{"compound": "tetragonal Ga2 P1 Sb1", "space_group": "I4̄2d", "system": "hole-type charge carriers", "method": "r²SCAN with spin–orbit coupling", "remark": "The undoped crystal's own electrons and holes change the coefficient by 10 μV/K or more up to 10¹⁸ per cm³ at 900 K, and the second set's often at heavier doping and lower temperature too. Those values hang on the gap, and on giving electrons and holes the same relaxation time. r2SCAN usually makes a gap too narrow. HSE06 gives these bands a gap of 1.53 eV", "Seebeck coefficient (1e+18 cm⁻³ doping, 300 K) [uV/K]": 393, "Seebeck coefficient (1e+19 cm⁻³ doping, 300 K) [uV/K]": 220, "Seebeck coefficient (1e+20 cm⁻³ doping, 300 K) [uV/K]": 98, "Seebeck coefficient (1e+21 cm⁻³ doping, 300 K) [uV/K]": 38}
{"compound": "tetragonal Cs2 H5 Hg1 Rb1", "space_group": "I4/mcm", "method": "DFT-r2SCAN", "electron effective mass in the ab plane [m₀]": 0.55, "electron m* (∥ c) [m₀]": 0.46}
{"compound": "Li2ZnSnO4", "space_group": "Pc", "method": "DFT-r2SCAN", "E_hull [meV per atom]": 69, "atomization energy per atom [eV/atom]": 4.29, "mass per unit volume [g cm⁻³]": 4.62, "E_form (SOC) [eV/atom]": -1.883}
{"compound": "tetragonal Al3 Ta1", "space_group": "I4/mmm", "method": "DFT-r2SCAN", "volume-normalized absorption cross section of a small nanosphere in water (400–700 nm) [μm²/μm³]": 11, "volume-normalized absorption cross section of a small nanosphere in water (700–1350 nm) [μm²/μm³]": 4.5}
{"compound": "V5O6(BO3)", "space_group": "Cmc21", "method": "DFT-HSE06", "calculated direct gap E_g^dir [eV]": 2.65}
{"compound": "amorphous Al₂O₃ with a crystalline CuRu metal gate, with 2 interfacial O atoms per nm²", "method": "r²SCAN with HSE06 band edges", "remark": "a learned potential made the glass; doubtful", "hole barrier height [eV]": 3.315}
{"compound": "tetragonal Co2 Ni3 P3", "space_group": "I4̄m2", "method": "DFT-r2SCAN", "enthalpy of formation [eV/atom]": -0.48}
{"compound": "a-Si–B (25 at.% Si and 75 at.% B, 2.494 g/cc)", "method": "r²SCAN+rVV10", "remark": "a learned potential made the glass", "constant-volume specific heat (harmonic approximation, 100 K) [J/g·K]": 0.216, "constant-volume specific heat (harmonic approximation, 150 K) [J/g·K]": 0.430, "constant-volume specific heat (harmonic approximation, 200 K) [J/g·K]": 0.637, "constant-volume specific heat (harmonic approximation, 250 K) [J/g·K]": 0.817, "constant-volume specific heat (harmonic approximation, 300 K) [J/g·K]": 0.966, "constant-volume specific heat (harmonic approximation, 400 K) [J/g·K]": 1.18}
{"compound": "triclinic Ge3 Hf4 O16 Rb4", "space_group": "P1", "system": "(010) slab", "method": "DFT-r2SCAN", "E_surf [J m⁻²]": 0.62}
{"compound": "monoclinic Mg1 Te2 Zn1", "space_group": "Cm", "method": "r²SCAN+rVV10", "hole eff. mass (b direction) [m₀]": 0.76, "hole effective mass at 8° from the c axis [m₀]": 1.2, "m* of holes at 8° from the normal to (100) [m₀]": 1.4}
{"compound": "Fm-3m Al(111) on P63/mmc Ta2AlC(0001)", "method": "r²SCAN+rVV10", "work of separation [J m⁻²]": 4.00, "shortest distance across the interface [angstrom]": 2.63, "Φ(Al) − Φ(Ta₂AlC) [eV]": -1.03}
{"compound": "trigonal As2 Fe1 O6", "space_group": "P3̄1m", "method": "Boltzmann equation in r²SCAN+U", "remark": "without scattering by spins", "κ_L,max/κ_L,min at 300 K from the r²SCAN+U phonon BTE": 2.37, "smallest eigenvalue of the κ_lat tensor (r2SCAN+U, T = 300 K) [W/m·K]": 9.29, "κ_l,avg (300 K, phonon BTE, r2SCAN+U) [W/m·K]": 17.32}